Simulation summary

crystal  symmetry  theory  result
WCr5Ir6  P2/m  r²SCAN  formation energy relative to the convex hull 1 meV atom⁻¹; cohesive energy 5.94 eV per atom; DOS(E_F) 0.75 per eV per atom; unrenormalized Sommerfeld coefficient γ_0 21.4 mJ/(mol K²); density ρ 15.89 g/cc; E_form (SOC) -0.256 eV per atom
ordered Ta₀.₆₂₅Nb₀.₃₇₅  P4/mmm  PBEsol+DMFT  electronic specific heat coefficient 3.660 mJ/(mol K²)